DFT results

Zn2SiO4 [I-42m] by DFT-HSE06 -> volume of the conventional unit cell (14 atoms) 175.3 Å³
Ni3PdTi2HfAs4 [Pm] by HSE03 -> volume of the conventional unit cell (11 atoms) 170.0 Å³
Co5Rh4 [I4/mmm] by DFT-r2SCAN -> volume of the conventional unit cell (18 atoms) 225.2 Å³
β-brass (ZnCu) [Pm-3m] by PET-OMat-S (machine-learned potential) -> volume of the conventional unit cell (2 atoms) 25.92 Å³
ZrSi2-type HfSi2 by DFT-r2SCAN -> volume of the conventional unit cell 194.2 Å³, number of atoms in the cell 12
MoTa3 [P4/mmm] by EAM (force field) -> volume of the conventional unit cell (Z = 1) 69.21 Å³
wurtzite CdSe [P6_3mc] by Stillinger-Weber (force field) -> volume of the conventional unit cell (4 atoms) 110.7 Å³
NaFeCl4 [P212121] by r2SCAN+U+rVV10 -> volume of the conventional unit cell (Z = 4) 600.2 Å³, volume per atom 25.01 Å³
Pt6LaB2 [P6/mmm] by DFT-r2SCAN -> volume of the conventional unit cell 152.0 Å³, number of atoms in the cell 9
LiSi [P3m1] by DFT (LDA) -> volume of the conventional unit cell 65.95 Å³, number of atoms in the cell 4
vacancy-ordered double perovskite WRb2Cl6 by revPBE -> volume of the conventional unit cell 1157 Å³, number of formula units Z 4
YbAs [Fm-3m] by DFT-PBEsol (remark: doubtful) -> volume of the conventional unit cell 179.6 Å³, number of formula units Z 4
Co [I4/mmm] by EAM (force field) -> volume of the conventional unit cell 22.33 Å³, number of atoms in the cell 2, volume per atom 11.16 Å³
AmCuO2 [R-3m] by DFT-r2SCAN -> volume of the conventional unit cell (hexagonal axes, Z = 3) 201.5 Å³
PdPt2Cr [P4/mmm] by DFT-HSE06 -> volume of the conventional unit cell (4 atoms) 59.43 Å³
Ag4Zr5 [I4/mmm] by DFT-r2SCAN -> volume of the conventional unit cell (Z = 2) 365.9 Å³